DFT results

When RuMoTi2 (Fm-3m) is calculated with PET-OMAD-S (machine-learned potential), the unit-cell volume (Z = 4) is 234.1 Å³ and the volume per atom is 14.63 Å³.
When RhPdP (F-43m) is calculated with DFT-r2SCAN, the cell volume V is 174.2 Å³, the number of formula units Z is 4 and the volume per atom is 14.52 Å³.
When HfPtSe2Te2 (Cm) is calculated with HSE06+D3(BJ), the cell volume V (12 atoms) is 284.2 Å³.
We ran DFT-PBEsol on Rb2GaF5 (P4/mmm) and found that its unit cell volume (Z = 1) is 149.7 Å³ and its volume per atom is 18.71 Å³.
When SrMg2Sb2O8 (P-3) is calculated with DFT-HSE06, the conventional cell volume is 225.6 Å³ and the number of atoms in the cell is 13.
When Ta6Zr2Hf4O27 (Amm2) is calculated with DFT-HSE06, the conventional cell volume (78 atoms) is 1089 Å³ and the volume per atom is 13.96 Å³.
We ran r²SCAN+rVV10 on BiAlSe2 (C2/c) and found that its cell volume V (16 atoms) is 397.8 Å³.
When InAlCu4Sc6 (Pmmm) is calculated with DFT-PBEsol (remark: doubtful: it relaxed to a cell whose proportions differ from the given one's by over 8%), the cell volume V is 214.2 Å³ and the number of atoms in the cell is 12.
We ran MACE-MPA-0 (machine-learned potential) on LaCrTeO6 (P312) and found that its cell volume is 123.8 Å³ and its number of formula units Z is 1.
When scandium oxyhydroxide (R3m) is calculated with DFT-r2SCAN, the volume of the conventional unit cell (hexagonal axes) is 126.6 Å³ and the number of formula units Z is 3.
We ran DFT-r2SCAN on PaCa2Na3S6 (C2/m) and found that its volume of the unit cell is 554.9 Å³ and its number of atoms in the cell is 24.
When CdK2Br4 (C2/m) is calculated with DFT-HSE06, the unit cell volume is 466.4 Å³ and the number of atoms in the cell is 14.
We ran DFT-PBEsol on Zn6Pt4ScY (Immm) and found that its volume of the unit cell (24 atoms) is 391.0 Å³.
When AgCrZr2 (P4/mmm) is calculated with DFT-PBEsol, the volume of the unit cell is 71.68 Å³ and the number of formula units Z is 1.
When FeCsO2 (P212121) is calculated with r²SCAN+U, the cell volume (Z = 4) is 298.6 Å³.
When Bi3Au (Pm-3m) is calculated with DFT-PBEsol, the unit cell volume (Z = 1) is 107.4 Å³.